DFT results

formula & space group & functional & result \\
\hline
O3-NaCoO2 & R-3m & r2SCAN+rVV10 & volume of the conventional unit cell (hexagonal axes, Z = 3) 110.2 Å³ \\
CsNa2InCl6 & R3 & B3PW91 & cell volume V (hexagonal axes, Z = 3) 911.9 Å³; volume per atom 30.40 Å³ \\
Ba2YZrO6 & #12 & HSE & volume of the conventional unit cell (20 atoms) 316.3 Å³; volume per atom 15.81 Å³ \\
TaWRu3Co3 & #99 & TM & conventional cell volume (Z = 1) 103.7 Å³ \\
Fe3CoPdCu & #38 & PET-OMat-S (machine-learned potential) & volume of the conventional unit cell 147.7 Å³; number of formula units Z 2; volume per atom 12.31 Å³ \\
AlInP2 & #31 & r²SCAN & conventional cell volume 183.2 Å³; number of atoms in the cell 8; volume per atom 22.90 Å³ \\
Ti2NbSb & #123 & PET-OMat-S (machine-learned potential) & conventional cell volume 73.12 Å³; number of formula units Z 1; volume per atom 18.28 Å³ \\
In2PAs & #216 & GFN1-xTB (tight binding) & volume of the conventional unit cell 1743 Å³; number of formula units Z 16; volume per atom 27.24 Å³ \\
Hf2ZrTaO8 & #38 & GGA-PBEsol & unit cell volume (Z = 2) 259.9 Å³ \\
Nd2Ti3O9 & #12 & GGA-PBEsol & unit-cell volume 681.0 Å³; number of atoms in the cell 56 \\
LaPdIn2Si & #44 & GGA-PBEsol & cell volume (Z = 2) 215.1 Å³; volume per atom 21.51 Å³ \\
BaCuGa6 & #123 & r²SCAN & conventional cell volume 157.8 Å³; number of atoms in the cell 8; volume per atom 19.73 Å³ \\
Mg2CdZnSi3As6S & #1 & r2SCANh & volume of the conventional unit cell (14 atoms) 320.5 Å³ \\
HfSiO4 & I41/amd & GGA-PBEsol & cell volume (Z = 4) 258.5 Å³ \\
Ba3GaS4Br & #140 & r2SCAN+rVV10 & unit cell volume (36 atoms) 983.9 Å³ \\
La2MgGeO6 & #14 & HSE & unit cell volume (Z = 2) 234.4 Å³ \\